{"formula": "perovskite rubidium calcium hydride", "case": "valence-band holes", "xc": "r2SCAN+SOC", "absolute Seebeck coefficient S(T = 600 K) at doping level N = 1e+18 cm⁻³ [μV K⁻¹]": 846, "absolute Seebeck coefficient S(T = 600 K) at doping level N = 1e+19 cm⁻³ [μV K⁻¹]": 648, "absolute Seebeck coefficient S(T = 600 K) at doping level N = 1e+20 cm⁻³ [μV K⁻¹]": 450, "absolute Seebeck coefficient S(T = 600 K) at doping level N = 1e+21 cm⁻³ [μV K⁻¹]": 254}